Simulation summary

[phonons alone in r2SCAN, at 300 K] hexagonal Ti2BeB3 (#191), spin-orbit: if heavy: intrinsic (phonon-limited) resistivity ρ at room temperature = 10.10 μΩ-cm, electron mean free path λ at room temperature (r2SCAN, with any SOC correction) = 14.7 nm